orthorhombic Cs$_{20}$Li$_{2}$Ag$_{8}$BiTa$_{9}$Te$_{40}$ (F222, No. 22); r²SCAN+rVV10; total spin moment 0.00 μB per formula unit
Rb2HfBr6 (P-3m1); r²SCAN+rVV10; total magnetic moment 0.00 μB per formula unit
rhombohedral HgCrF$_{6}$ (R$\bar{3}$, No. 148); LDA+SOC (remark: other calculations of this phase find no net moment); total magnetic moment 2.0 μB/formula unit
rhombohedral KCeO$_{2}$ (R$\bar{3}$m, No. 166); DFT-r2SCAN; magnetic moment 1.0 μB/formula unit
Mn2CoH4Cl (I4mm); r²SCAN+rVV10; total magnetic moment 0.00 μB/formula unit
tetragonal Cu$_{3}$Sn$_{2}$O$_{5}$ (P4/nmm, No. 129); r²SCAN+rVV10; magnetic moment per formula unit 0.00 μB
rhombohedral B$_{17}$N$_{15}$ (R3m, No. 160); DFT-HSE06; net magnetic moment 0.00 μB per formula unit
MoSiO5 (P2/c); r²SCAN+U+rVV10; total spin moment 0.00 μB per formula unit
orthorhombic Mg$_{2}$NbN$_{3}$ (Cmcm, No. 63); DFT-r2SCAN; magnetic moment 0.00 μB/formula unit
Cs3CuHg2F9 (C2/m); DFT-r2SCAN; total magnetic moment per formula unit 0.00 μB
rhombohedral Na$_{3}$PO$_{4}$ (R3c, No. 161); DFT-r2SCAN; net magnetic moment 0.00 μB/formula unit
triclinic Mg$_{4}$Fe$_{7}$In(SO$_{4}$)$_{8}$F$_{8}$ (P$\bar{1}$, No. 2); r²SCAN+U (remark: the magnetic order is undecided); magnetic moment 5.00 μB per formula unit
La3RhO6 (R-3); DFT-r2SCAN; magnetic moment 0.00 μB per formula unit
Gd8CuGa7O24 (P21/c); DFT-r2SCAN (remark: the magnetic order is undecided); total magnetic moment 26.0 μB/formula unit
cubic K$_{2}$SiF$_{6}$ (Fm$\bar{3}$m, No. 225); DFT-r2SCAN; magnetic moment 0.00 μB per formula unit
B2Co3Ho (P6/mmm, hexagonal); LDA+U (remark: doubtful; other calculations of this phase find no net moment); magnetic moment 4.03 μB/formula unit